Simulation summary

- half-Heusler VRuSb (F-43m): Boltzmann equation in r²SCAN κl,avg at room temperature (r²SCAN) 16.8 W/m·K
- Cs2LiVO4 (Cmc21), temperature: 300: Boltzmann equation in r²SCAN κl,avg at room temperature (r²SCAN) 0.99 W/m·K, minimum over directions of the lattice thermal conductivity κl at room temperature from r2SCAN Boltzmann transport 0.68 W/m·K, lattice thermal conductivity anisotropy ratio κ_max/κ_min at room temperature (BTE, r2SCAN) 1.98, mean phonon Γ/ω at room temperature (r2SCAN BTE) 5.3 %, relative coherence contribution to the lattice thermal conductivity at room temperature (BTE, r2SCAN) 21 %
- tetragonal sodium zinc phosphide NaZnP (P4/nmm): Boltzmann equation in r²SCAN κl,avg at room temperature (r²SCAN) 3.15 W/m·K, lattice thermal conductivity anisotropy ratio κ_max/κ_min at room temperature (BTE, r2SCAN) 1.60, minimum over directions of the lattice thermal conductivity κl at room temperature from r2SCAN Boltzmann transport 2.25 W/m·K, mean phonon Γ/ω at room temperature (r2SCAN BTE) 3.2 %
- orthorhombic ZnICl (Pna21), temperature: 300: Boltzmann equation in r²SCAN κl,avg at room temperature (r²SCAN) 0.75 W/m·K
- trigonal CeZrN2Se (P3m1), temperature: 300: Boltzmann equation in r²SCAN κl,avg at room temperature (r²SCAN) 9.7 W/m·K
- tetragonal ThNCl (P4/nmm): Boltzmann equation in r²SCAN κl,avg at room temperature (r²SCAN) 7.95 W/m·K